Calculated properties

[r²SCAN+rVV10] PuRa2S6 in P4_2/nmc: magnetic moment = 0.00 μB/formula unit
[DFT-r2SCAN] hafnium molybdate (HfMo2O8) in P2_13: magnetic moment = 0.00 μB/formula unit